Calculated properties

[r²SCAN with HSE06 band edges] Sc5Si3 on Si(001), with segregated As (remark: this method failed its lab check): electron barrier = 0.18 eV, hole barrier = 0.94 eV
[r²SCAN with HSE06 band edges] Ni2Si contact on F-terminated diamond(100) (remark: this method failed its lab check): electron barrier = 1.71 eV, hole barrier = 3.58 eV
[r²SCAN+rVV10 with HSE06 band edges] Pm-3m HoMg(110) on F-43m BP(110) (remark: this method failed a lab check: a barrier's change between two metals on one substrate; 4f levels left out): electron barrier = 1.34 eV, hole barrier = 0.613 eV
[r²SCAN+rVV10 with HSE06 band edges] monolayer ZrSe3 on V(110) (remark: the sheet didn't stay whole; this method failed a lab check: a barrier's change between two contacts, against spectra): electron barrier = 0.09 eV, hole barrier = 1.134 eV
[r²SCAN+rVV10 with HSE06 band edges] 1T-TaSe2–ML WS2 interface (remark: this method failed a lab check: a barrier's change between two contacts, against spectra): electron barrier = 1.166 eV, hole barrier = 0.90 eV
[r²SCAN+rVV10 with HSE06 band edges] Pt(111)/quartz-structured SiO2(0001): electron barrier = 3.49 eV [experiment: Pt on SiO2 (amorphous): Schottky barrier for electrons = 4.5 eV (film, metal-SiO2-Si(100) tunnel diodes, oxide 2-4 nm, mean value, C-V curves)]
[r²SCAN+rVV10 with HSE06 band edges] Cu(001)/LaOBr(001): electron barrier = 1.25 eV
[r²SCAN with HSE06 band edges] Y contact on ZnSe(001) (remark: this method failed a lab check: a barrier's change between two contacts on one III–V crystal; this method failed a lab check: a barrier's change between two nitrides or other such compounds on Si or Ge): electron barrier = 0.16 eV, hole barrier = 2.13 eV
[r²SCAN+rVV10 with HSE06 band edges] Sr(001)/MgF2(110): electron barrier = 1.33 eV
[r²SCAN+rVV10 with HSE06 band edges] Zn(10-10)–ML MoS2 interface (remark: this method failed a lab check: a barrier's change between two contacts, against spectra): electron barrier = 0.495 eV, hole barrier = 1.583 eV
[r²SCAN with HSE06 band edges] Zr contact on diamond(100) (remark: this method failed its lab check): electron barrier = 3.96 eV, hole barrier = 1.34 eV [experiment: Zr on C (diamond): Schottky barrier for holes = 0.7 eV (single crystal, (100) face, clean surface, UPS)]
[r²SCAN+rVV10 with HSE06 band edges] Pd(110)–ML WSSe (S side down) interface (remark: this method failed a lab check: a barrier's change between two contacts, against spectra): electron barrier = 0.892 eV, hole barrier = 1.04 eV